Task: estimate the r²SCAN+rVV10 result for AlV2Te4 in Fd-3m, No. 227.
Answer: on-site magnetic moment m_Al 0.05 μ_B, on-site magnetic moment m_V 2.40 μ_B and on-site magnetic moment m_Te -0.09 μ_B

Q: What does PBEsol give for a Hf substitutional on Cu (Hf_Cu) in 2H β-CuCNS (1 in 8)?
A: The energy of substitution is 2.03 eV.

Q: What does r2SCAN give for half-Heusler CoMnTe?
A: The net magnetization is 1.33 μ_B/atom.

Q: What does r²SCAN with HSE06 band edges give for a Sb substitutional on Mo (Sb_Mo) in molybdic anhydride in P63/m, No. 176?
A: The emission bandwidth at 300 K for hole capture by a center of charge -1 is 0.74 eV.

Task: estimate the r2SCAN result for Au8InAl2 in C2/m.
Answer: principal component of the electric field gradient at the indium site -7.71 ×10²¹ V/m², ηQ(In) 0.39, size of the In NMR quadrupolar coupling CQ 144 MHz, In NQR frequency ν_NQR (highest line) 23.7 MHz, principal component of the electric field gradient at the aluminum site -1.32 ×10²¹ V/m² and ηQ(Al) 0.51

Task: estimate the r²SCAN+rVV10 result for YAgCl4 in P2/m, No. 10.
Answer: electron effective mass m* (in-plane) 1.0 m_e, electron DOS effective mass 4.8 m_e, effective density of states at the conduction band edge at 300 K 2.6e+20 per cm³, splitting between the lowest and second-lowest conduction bands 0.67 eV, effective hole mass 3.1 m_e and in-plane hole mass 2.1 m_e

Task: estimate the r2SCAN result for a 3R-calcium digermanide(10-14) slab (Ge-terminated, with Ca beneath).
Answer: surface energy σ 0.84 J m⁻²

Task: estimate the r2SCAN result for SmPd2Ga2 in I4/mmm.
Answer: Re εr at 633 nm wavelength -7.9 and dielectric loss factor ε″ at 633 nm wavelength 7.3

Task: estimate the LDA result for NiTe in Cmcm.
Answer: N(E) within ~0.2 eV of EF 0.558 states/eV per atom and ⟨vF⟩ 4.516 10⁵ m/s

Q: What does r2SCAN give for Mn8Ge in Fmmm, No. 69?
A: The bulk modulus K is 81 GPa.

Q: What does PBEsol give for ordered Mg0.25Zn0.75Se in P3m1, No. 156?
A: The lowest ω_opt(Γ) (< 0 if imaginary) is 37.72 cm⁻¹, the ε∞ (isotropic average) is 6.639, the lattice thermal conductivity at 300 K, averaged over x, y and z is 11.26 W/(m·K), the lattice contribution to the thermal conductivity normal to the c axis at 300 K is 12.22 W/(m·K), the mean κ_lat of the monoisotopic crystal at T = 300 K is 11.74 W/(m·K) and the orientationally averaged refractive index in the long-wavelength limit is 2.576.

Q: What does r²SCAN + spin-orbit coupling give for negative charge carriers (e⁻) in Ag2ZnO4 in I41/a, No. 88 (remark: The undoped crystal's own electrons and holes change the coefficient by 10 μV/K or more up to 10¹⁹ per cm³ at 900 K, and the second set's often at heavier doping and lower temperature too. Those values hang on the gap, and on giving electrons and holes the same relaxation time. r2SCAN usually makes a gap too narrow. HSE06 gives these bands a gap of 2.18 eV)?
A: The S (300 K, doping 1e+18 cm⁻³) is -720 uV/K, the S (300 K, doping 1e+19 cm⁻³) is -522 uV/K, the S (300 K, doping 1e+20 cm⁻³) is -325 uV/K and the S (300 K, doping 1e+21 cm⁻³) is -142 uV/K.